First-principles data

ZnCd3Te4 [P-43m]; r²SCAN0 (remark: doubtful: it includes the strain energy of another functional's geometry); mixing enthalpy with respect to F4̄3m CdTe and F4̄3m ZnTe 7.112 meV atom⁻¹